Calculated properties

crystal & space group & functional & result \\
\hline
Cr4Rh4Ir5 & I4/m & DFT (r2SCAN) & states at Fermi level with spin-orbit coupling 0.73 per eV per atom; cohesive energy with spin-orbit coupling 5.34 eV/atom \\
cubic Ca1 La1 Pt1 & F-43m, #216 & DFT (r2SCAN) & states at Fermi level with spin-orbit coupling 1.33 per eV per atom; cohesive energy with spin-orbit coupling 4.49 eV/atom \\
ZrPt2Cu & P4/mmm & DFT (r2SCAN) & states at Fermi level with spin-orbit coupling 0.25 per eV per atom; cohesive energy with spin-orbit coupling 5.76 eV/atom \\
tetragonal Ba2 Ga4 Pd3 Pt1 & P-4m2, #115 & DFT (r2SCAN) & states at Fermi level with spin-orbit coupling 0.53 per eV per atom \\
La2YCBi & P4/mmm & r2SCAN+rVV10 & states at Fermi level with spin-orbit coupling 0.65 per eV per atom \\
monoclinic B1 Bi1 Ti4 & P2$_{1}$/m, #11 & DFT (r2SCAN) & states at Fermi level with spin-orbit coupling 0.70 per eV per atom \\
HfNb2B6 & P6/mmm & DFT (r2SCAN) & states at Fermi level with spin-orbit coupling 0.25 per eV per atom; cohesive energy with spin-orbit coupling 7.07 eV/atom \\
FeIr3Al4 & I4/mmm & DFT (r2SCAN) & states at Fermi level with spin-orbit coupling 0.16 per eV per atom; cohesive energy with spin-orbit coupling 5.61 eV/atom \\
tetragonal Ge4 Pt3 Sc1 Sr2 & P-4m2, #115 & DFT (r2SCAN) & states at Fermi level with spin-orbit coupling 0.46 per eV per atom \\
tetragonal Co2 Pd1 Pt1 Si2 & P4mm, #99 & DFT (r2SCAN) & states at Fermi level with spin-orbit coupling 0.65 per eV per atom \\
monoclinic Cu1 Sb2 Ti8 & C2/m, #12 & DFT (r2SCAN) & states at Fermi level with spin-orbit coupling 0.77 per eV per atom \\
cubic Bi3 O11 Ru3 & Pn-3, #201 & DFT (r2SCAN) & states at Fermi level with spin-orbit coupling 0.22 per eV per atom \\
tetragonal Mn1 Pd12 Sn3 & P4/mmm, #123 & DFT (r2SCAN) & states at Fermi level with spin-orbit coupling 0.50 per eV per atom \\
orthorhombic Ga1 Th1 & Pnma, #62 & DFT (r2SCAN) & states at Fermi level with spin-orbit coupling 0.74 per eV per atom \\
Ba3AsI2 & C2/m & r2SCAN+rVV10 & states at Fermi level with spin-orbit coupling 0.40 per eV per atom \\
monoclinic Bi3 Ca3 Pd1 & C2/m, #12 & r2SCAN+rVV10 & states at Fermi level with spin-orbit coupling 0.38 per eV per atom \\
orthorhombic Cr1 Ru5 Ta6 & Cmmm, #65 & DFT (r2SCAN) & states at Fermi level with spin-orbit coupling 0.87 per eV per atom; cohesive energy with spin-orbit coupling 6.93 eV/atom \\
orthorhombic ordered Hf$_{0.5}$Zr$_{0.5}$B$_{2}$ & Pmmm, #47 & DFT (r2SCAN) & states at Fermi level with spin-orbit coupling 0.09 per eV per atom; cohesive energy with spin-orbit coupling 7.13 eV/atom \\
hexagonal Au7 Ba2 Mg12 & P-6, #174 & DFT (r2SCAN) & states at Fermi level with spin-orbit coupling 0.43 per eV per atom \\
RuIrP & F-43m & DFT (r2SCAN) & states at Fermi level with spin-orbit coupling 0.82 per eV per atom; cohesive energy with spin-orbit coupling 5.72 eV/atom \\
Sr2CaAg3Sn4 & P-4m2 & DFT (r2SCAN) & states at Fermi level with spin-orbit coupling 0.47 per eV per atom \\
orthorhombic Ca4 Ge3 Pt1 & Pmm2, #25 & DFT (r2SCAN) & states at Fermi level with spin-orbit coupling 0.49 per eV per atom \\
CuAuZn2 & I-4m2 & DFT (r2SCAN) & states at Fermi level with spin-orbit coupling 0.21 per eV per atom \\
tetragonal Co2 Ge2 Np1 & I4/mmm, #139 & DFT (r2SCAN) & states at Fermi level with spin-orbit coupling 0.52 per eV per atom \\